- MgZnO2 in R-3m, interstitial Mg: r2SCAN with HSE06 band edges (remark: further charges may be stable) trap level Et − Ev (1+/2+) 4.40 eV, trap depth Ec − Et (1+/2+) 0.07 eV, trap depth Ec − Et (0/1+) 0.02 eV
- AgCdCuGeSe₄ in I-4, Sb at the Ge position: r2SCAN+rVV10 with HSE06 band edges trap level Et − Ev (0/1+) 0.68 eV, trap depth Ec − Et (0/1+) 0.14 eV
- α-quartz silica, O self-interstitial adjacent to As at the Si position: r2SCAN meta-GGA trap level Et − Ev (0/1+) 1.25 eV, trap level Et − Ev (1−/0) 2.10 eV
- Cu₂HfSTe₂ in C2/m, Mg at the Cu position, 4i site at (0.05, 0, 0.14): HSE06 hybrid DFT trap level Et − Ev (0/1+) 0.38 eV, trap depth Ec − Et (0/1+) 0.03 eV
- ordered In₀.₁₂₅Al₀.₈₇₅N in Cm, Ni at the In position: r2SCAN with HSE06 band edges trap level Et − Ev (1+/2+) 0.12 eV, trap depth Ec − Et (1+/2+) 4.41 eV, trap level Et − Ev (0/1+) 0.70 eV, trap depth Ec − Et (0/1+) 3.83 eV, trap level Et − Ev (1−/0) 2.73 eV, trap depth Ec − Et (1−/0) 1.80 eV
- NiAs-type magnesium telluride in P6₃/mmc, N at the Te position: HSE06 hybrid DFT (remark: further charges may be stable) trap level Et − Ev (1−/1+) 0.03 eV, trap depth Ec − Et (1−/1+) 1.48 eV
- Ba4AgAuO6 in Cmcm, Au on Ba's site, site 8g at 0.15 0.93 0.25: r2SCAN with HSE06 band edges (remark: further charges may be stable) trap level Et − Ev (0/1+) 0.32 eV, trap depth Ec − Et (0/1+) 2.74 eV, trap level Et − Ev (1−/0) 0.81 eV, trap depth Ec − Et (1−/0) 2.26 eV, trap level Et − Ev (3−/1−) 2.49 eV, trap depth Ec − Et (3−/1−) 0.57 eV
- Ba3SnTeS4 in Cmcm, La on Ba's site, site 4c at 0 0.05 0.25: HSE06 hybrid DFT trap level Et − Ev (1−/1+) 1.77 eV, trap depth Ec − Et (1−/1+) 0.99 eV
- calcium peroxide in C2/c, N at the O position: r2SCAN with HSE06 band edges trap level Et − Ev (0/1+) 1.32 eV, trap depth Ec − Et (0/1+) 3.99 eV, trap level Et − Ev (1−/0) 2.98 eV, trap depth Ec − Et (1−/0) 2.33 eV
- As₄HgIn₄Se in R3m, F at the Se position: HSE06 hybrid DFT trap level Et − Ev (0/1+) 0.30 eV, trap depth Ec − Et (0/1+) 0.00 eV
- non-crystalline O₆₆.₆₇Ti₃₃.₃₃, Hf at the Ti position, site-averaged: HSE06 hybrid DFT (remark: this method failed its lab check; a learned potential made the glass; the carrier often lies away from the defect) trap level Et − Ev (1−/0) 3.55 eV, trap depth Ec − Et (1−/0) 0.69 eV
- Pb2(SO4)F2 in C2/c, O on F's site: HSE06 hybrid DFT trap level Et − Ev (1−/1+) 0.74 eV, trap depth Ec − Et (1−/1+) 4.31 eV
- O₂ScSeY in P2₁/m, O on the Se site: r2SCAN with HSE06 band edges trap level Et − Ev (0/1+) 0.20 eV, trap depth Ec − Et (0/1+) 3.05 eV, trap level Et − Ev (1−/0) 2.83 eV, trap depth Ec − Et (1−/0) 0.41 eV
- rhombohedral germanium telluride, C at the Te position: HSE06 hybrid DFT (remark: further charges may be stable) trap level Et − Ev (1−/0) 0.00 eV, trap depth Ec − Et (1−/0) 0.73 eV, trap level Et − Ev (2−/1−) 0.00 eV, trap depth Ec − Et (2−/1−) 0.73 eV
- cubic lanthana in Ia-3, Zr at the La position, 8a site at (0, 0, 0): HSE06 hybrid DFT trap level Et − Ev (0/1+) 4.49 eV, trap depth Ec − Et (0/1+) 0.45 eV
- Cu₂GeS₄Sr in P3₂21, F at the S position, Wyckoff 6c, x = 0.04, y = 0.53, z = 0.95: HSE06 hybrid DFT trap level Et − Ev (1−/1+) 1.15 eV, trap depth Ec − Et (1−/1+) 1.23 eV